Calculations on LaBiAs (space group P4/nmm) with r²SCAN yield a unit cell volume (6 atoms) of 175.3 Å³.